CuAu-I ordered In₀.₅Ga₀.₅As (No. 115), silicon-for-gallium substitution complexed with an arsenic vacancy defect, an ordered alloy
functional: HSE06
remark: shallow levels aren't counted
highest charge state in which the defect is stable: 2 e
lowest stable net charge: 0 e

Ag₂InAlS₂Se₂ (No. 5)
functional: HSE06
formation enthalpy: -0.7 eV/atom

Mg3HgRhNi (C2)
functional: r2SCAN
average volume per atom: 18 A^3/atom

Ba₂SrIn₂ (No. 164)
functional: HSE06
remark: without LO-TO splitting
top zone-centre optical mode: 115 cm⁻¹

K₃La₃ZrO₈ (No. 166)
functional: r2SCAN shifted to the HSE06 gap
index of refraction at 589 nm for light polarized perpendicular to the c-axis: 1.90
nc(589 nm): 1.77

ordered Hf₀.₅Zr₁.₅Si (No. 42)
functional: r2SCAN
perceptual lightness L*: 76
a*: 2
CIE 1976 b* coordinate: 1
CIELAB chroma: 2

Cu₄Ag₃Sn₃ (No. 156)
functional: LDA
remark: doubtful: it includes the strain energy of another functional's geometry
formation enthalpy: 0.2 eV/atom

RbMg₄PAs₂ (No. 123)
functional: AM05
average volume per atom: 26 A^3/atom

Sn₃Si₆C (No. 44)
functional: PET-OMAD-S (machine-learned potential)
Voigt–Reuss–Hill shear modulus: 35.92 GPa
modulus of elasticity (Hill average): 93.41 GPa
ν_VRH: 0.300
empirically predicted hardness HV: 5.424 GPa
speed of sound (longitudinal, polycrystalline): 5.508 km s⁻¹
isotropic aggregate VS: 2.943 km s⁻¹

Rb₃Tl₃CaCl₈ (No. 166)
functional: r2SCAN+rVV10 shifted to the HSE06 gap
index of refraction at 589 nm for light polarized perpendicular to the c-axis: 1.76
nc(589 nm): 1.74

BiScTeO6 (P-31c)
functional: r2SCAN
highest infrared-active longitudinal optical mode frequency: 713 cm⁻¹

ordered RuGe₀.₅Si₀.₅ (No. 4)
functional: MACE-MPA-0 (machine-learned potential)
lowest zone-center optical phonon frequency (negative if imaginary): 122.3 cm⁻¹